Calculated properties

HSE06 hybrid DFT gives Au4SnSiSb2 (space group Imma) a unit cell volume of 690.2 Å³ and a number of formula units Z of 4.
r2SCAN+rVV10 gives BeAlB (space group F-43m) a unit cell volume (12 atoms) of 121.0 Å³.
SevenNet-l3i5+D3(BJ) (machine-learned potential) gives BaSb2B2O7 (space group R32) a unit cell volume (hexagonal axes) of 503.6 Å³ and a number of atoms in the cell of 36.
GGA-PBE predicts that LiB2H7 (space group Cc) has a unit cell volume (Z = 4) of 399.6 Å³.
SOGGA gives MgMoRh2 (space group Cmmm) a unit cell volume of 115.5 Å³ and a number of atoms in the cell of 8.
GGA-PBEsol gives Au2Br3 (space group R-3c) a unit cell volume (hexagonal axes) of 754.5 Å³ and a number of formula units Z of 6.
GGA-PBEsol gives Nb2FeC (space group P63/mmc) a unit cell volume of 104.1 Å³ and a number of atoms in the cell of 8.
r2SCAN meta-GGA predicts that NiCu2Al (space group I4/mmm) has a unit cell volume (8 atoms) of 93.19 Å³.
HSE06 hybrid DFT gives CaAg2SnSe4 (space group I-42m) a unit cell volume (16 atoms) of 474.3 Å³.
MACE-MPA-0 (machine-learned potential) predicts that InNaO (space group P4/mmm) has a unit cell volume of 50.21 Å³ and a number of formula units Z of 1.
r2SCAN meta-GGA gives Co2Al2S5 (space group C2) a unit cell volume (Z = 4) of 720.0 Å³.
GGA-PBE predicts that Li2Sr2Te3 (space group R-3m) has a unit cell volume (hexagonal axes) of 663.6 Å³ and a number of atoms in the cell of 21.
r2SCAN meta-GGA predicts that BaCaPb (space group P4/nmm) has a unit cell volume of 238.6 Å³ and a number of atoms in the cell of 6.
GGA-PBEsol gives lead metavanadate (space group C222) a unit cell volume of 790.6 Å³ and a number of atoms in the cell of 54.
rVV10 gives Cd4P2I3 (space group Pbca) a unit cell volume (Z = 8) of 2167 Å³.
r2SCAN meta-GGA gives Ge2N2O (space group Cmc21) a unit cell volume of 276.1 Å³, a number of formula units Z of 4 and a volume per atom of 13.80 Å³.
rev-vdW-DF2 predicts that Heusler LiAg2Sn has a unit cell volume (16 atoms) of 303.3 Å³.
revPBE gives Na6AsPSe8 (space group P-4) a unit cell volume of 434.8 Å³ and a number of formula units Z of 1.
rVV10 gives Pt2Se3 (space group R-3m) a unit cell volume (hexagonal axes) of 313.1 Å³, a number of formula units Z of 3 and a volume per atom of 20.88 Å³.
HISS predicts that AuGaSeTe (space group Cc) has a unit cell volume (Z = 4) of 429.0 Å³.
r2SCAN meta-GGA predicts that TaV3Co4Ge4 (space group Cm) has a unit cell volume (48 atoms) of 619.6 Å³.
GGA-PBEsol predicts that Ruddlesden-Popper barium orthoplumbate (space group I4/mmm) has a unit cell volume (Z = 2) of 245.7 Å³.
r2SCAN meta-GGA predicts that SrGe(AsO4)2 (space group C2/m) has a unit cell volume of 315.1 Å³ and a number of atoms in the cell of 24.
GGA-PBEsol predicts that Li3Sc3MgCu4Ga4 (space group R3m) has a unit cell volume (hexagonal axes) of 676.4 Å³ and a number of formula units Z of 3.
r2SCAN+rVV10 gives K3DySc2Te6 (space group C2/m) a unit cell volume (24 atoms) of 789.6 Å³.
GFN1-xTB (tight binding) predicts that In3AlN4 (space group Pm) has a unit cell volume of 128.4 Å³ and a number of formula units Z of 1.
r2SCAN+rVV10 gives Mg2In5Bi5 (space group C2/m) a unit cell volume of 711.8 Å³ and a number of atoms in the cell of 24.
r2SCAN meta-GGA gives MnCu6Sn (space group Amm2) a unit cell volume of 212.0 Å³, a number of atoms in the cell of 16 and a volume per atom of 13.25 Å³.
EAM (force field) gives FeCoNi2 (space group R-3m) a unit cell volume (hexagonal axes) of 133.4 Å³, a number of formula units Z of 3 and a volume per atom of 11.12 Å³.
GGA-PBE predicts that Hg6PAs (space group P-6m2) has a unit cell volume of 202.2 Å³, a number of formula units Z of 1 and a volume per atom of 25.28 Å³.
r2SCAN+rVV10 predicts that CuIn3P2Se2 (space group P-4m2) has a unit cell volume of 198.9 Å³ and a number of formula units Z of 1.
r2SCAN meta-GGA gives NbMnSn4 (space group P6222) a unit cell volume of 395.8 Å³ and a number of atoms in the cell of 18.